Mn2Co3Ga in P-3m1 / r²SCAN (remark: other calculations of this phase find no net moment) / total magnetic moment per formula unit 8.16 μB
Al3Sn2F17 in P-1 / r²SCAN / total magnetic moment per formula unit 0.00 μB
MnSn in P6/mmm / optB86b-vdW (remark: other calculations of this phase find no net moment) / total magnetic moment per formula unit 2.23 μB
CuNi in P4/mmm / WC / total magnetic moment per formula unit 0.47 μB